DFT results

InGaTeSe in Ima2
functional: DFT (PBEsol)
conventional cell volume: 425.8 Å³
number of formula units Z: 4
volume per atom: 26.61 Å³